First-principles data

formula	symmetry	case	theory	remark	result
forsterite (Mg2O4Si)	#62	Al substituting for Si (Al_Si)	r2SCAN with HSE06 band edges	further charges may be stable	FWHM at 300 K of the luminescence from electron capture by a centre of charge 0 0.79 eV
MgHg2S3	Cmc21	Fe on Mg's site	r2SCAN+rVV10 with HSE06 band edges	further charges may be stable	FWHM at 300 K of the luminescence from hole capture by a centre of charge 0 0.29 eV
aluminum nitride (AlN)	-	Ti substituting for Al (Ti_Al)	hybrid DFT (HSE06)	-	FWHM at 300 K of the luminescence from hole capture by a centre of charge 0 0.66 eV
TiSnO4	I41md	O vacancy, site 8b at 0 0.2 0.24	r2SCAN with HSE06 band edges	further charges may be stable	FWHM at 300 K of the luminescence from hole capture by a centre of charge 0 0.69 eV
monoclinic B4C	#8	vacant B site (Va_B), at (0.69, 0, 0.81), Wyckoff 2a	hybrid DFT (HSE06)	further charges may be stable	FWHM at 300 K of the luminescence from electron capture by a centre of charge 0 0.51 eV
Al4SiO8	C2/m	N on O's site, site 4i at 0.36 0 0.54	r2SCAN with HSE06 band edges	-	FWHM at 300 K of the luminescence from electron capture by a centre of charge 0 0.89 eV
La2Ti2O7	P21	O vacancy, site 2a at 0.4 0.76 0.06	r2SCAN with HSE06 band edges	further charges may be stable	FWHM at 300 K of the luminescence from hole capture by a centre of charge +1 0.63 eV
triclinic PSSe3Y	#2	Br substituting for Se (Br_Se), atomic position 2i: 0.43, 0.26, 0.38	r2SCAN+rVV10 with HSE06 band edges	-	FWHM at 300 K of the luminescence from hole capture by a centre of charge 0 0.43 eV
monoclinic calcium zinc oxide (CaZn3O4)	#8	Li substituting for Ca (Li_Ca)	r2SCAN with HSE06 band edges	-	FWHM at 300 K of the luminescence from electron capture by a centre of charge 0 0.56 eV
tetragonal Se2Si	#122	P substituting for Si (P_Si)	r2SCAN+rVV10 with HSE06 band edges	further charges may be stable	FWHM at 300 K of the luminescence from hole capture by a centre of charge 0 0.47 eV
orthorhombic potassium bismuth copper sulfide (KBi2CuS4)	#36	K on the Bi site (K_Bi), at (0, 0.38, 0.83), Wyckoff 4a	r2SCAN with HSE06 band edges	further charges may be stable	FWHM at 300 K of the luminescence from electron capture by a centre of charge -1 0.33 eV
orthorhombic CdMg2S2Se	#36	vacant S site (Va_S)	r2SCAN+rVV10 with HSE06 band edges	further charges may be stable	FWHM at 300 K of the luminescence from hole capture by a centre of charge +1 0.59 eV
orthorhombic strontium zinc oxide (Sr2ZnO3)	#62	vacant O site (Va_O), 4c (0.17, 0.25, 0.77)	r2SCAN with HSE06 band edges	further charges may be stable	FWHM at 300 K of the luminescence from hole capture by a centre of charge +1 0.62 eV
zinc telluride (ZnTe)	-	W interstitial defect (W_i)	r2SCAN+rVV10 with HSE06 band edges	-	FWHM at 300 K of the luminescence from hole capture by a centre of charge 0 0.25 eV
PdSeO3	C2/m	Fe on Pd's site	r2SCAN+rVV10 with HSE06 band edges	-	FWHM at 300 K of the luminescence from electron capture by a centre of charge +1 0.28 eV
tetragonal barium lanthanum zinc oxide (BaLa2ZnO5)	#140	N substituting for O (N_O), Wyckoff 16l, x/a = 0.15, y/b = 0.65, z/c = 0.37	r2SCAN with HSE06 band edges	further charges may be stable	FWHM at 300 K of the luminescence from electron capture by a centre of charge 0 0.58 eV